DFT results

Co<sub>24</sub>Fe<sub>5</sub> (I-43m, cubic) | r²SCAN | total spin moment: 57.86 μB/formula unit
AlKGeO<sub>4</sub> (I-4, tetragonal) | r²SCAN | total spin moment: 0.00 μB/formula unit
Pt<sub>2</sub>CaSi<sub>2</sub> (I4/mmm, tetragonal) | GGA-PBEsol | total spin moment: 0.00 μB/formula unit
Nb<sub>5</sub>Ge<sub>3</sub> (I4/mcm, tetragonal) | rVV10 | total spin moment: 0.00 μB/formula unit
TaK<sub>2</sub>Cl<sub>7</sub> (C2/c, monoclinic) | r²SCAN+rVV10 | total spin moment: 0.00 μB/formula unit
NbInPbS<sub>2</sub> (Amm2, orthorhombic) | GGA-PBEsol | total spin moment: 0.00 μB/formula unit
SbSeI (Pnma, orthorhombic) | GGA-PBE | total spin moment: 0.00 μB/formula unit
HgAg<sub>4</sub>I<sub>6</sub> (Cc, monoclinic) | r²SCAN | total spin moment: 0.00 μB/formula unit
Fe<sub>5</sub>Si<sub>2</sub>S (P4/mmm, tetragonal) | r²SCAN | total spin moment: 0.00 μB/formula unit
Mn<sub>5</sub>NbTi<sub>4</sub> (P4/mmm, tetragonal) | r²SCAN | total spin moment: 3.78 μB/formula unit
Bi<sub>3</sub>AgLi<sub>8</sub> (P6<sub>3</sub>/mcm, hexagonal) | r²SCAN+rVV10 | total spin moment: 0.00 μB/formula unit
KSi2P3 (P-4m2) | r²SCAN | total spin moment: 0.00 μB/formula unit
Al<sub>6</sub>Cu<sub>3</sub>Ni<sub>2</sub>Co (Pm, monoclinic) | GGA-PBEsol | total spin moment: 0.18 μB/formula unit
Co<sub>3</sub>Fe<sub>4</sub> (I4/mmm, tetragonal) | r²SCAN | total spin moment: 16.79 μB/formula unit
GaSr<sub>4</sub>NaAs<sub>2</sub>Te<sub>3</sub> (C2/c, monoclinic) | r²SCAN+rVV10 | total spin moment: 0.00 μB/formula unit
monoclinic LaMgO6RuSr (Pc) | r²SCAN | total spin moment: 0.00 μB/formula unit
MnFe4Ni2Ga (Amm2) | GGA-PBEsol (remark: doubtful; another spin order may be lower) | total spin moment: 5.71 μB/formula unit
Zr<sub>3</sub>Hf<sub>2</sub>Ge<sub>5</sub> (R-3m, rhombohedral) | r²SCAN | total spin moment: 0.00 μB/formula unit
Ba2Cd9Zn8 (R-3m) | r²SCAN | total spin moment: 0.00 μB/formula unit
YPSe<sub>3</sub> (P-1, triclinic) | r²SCAN+rVV10 | total spin moment: 0.00 μB/formula unit
IrHfSb (P-62m, hexagonal) | rev-vdW-DF2 | total spin moment: 0.00 μB/formula unit
CaTe<sub>3</sub> (Cmcm, orthorhombic) | r²SCAN+rVV10 | total spin moment: 0.00 μB/formula unit
Ti3N (R-3c) | r²SCAN | total spin moment: 0.00 μB/formula unit
K2Nb3SbO11 (P-1) | r²SCAN | total spin moment: 0.00 μB/formula unit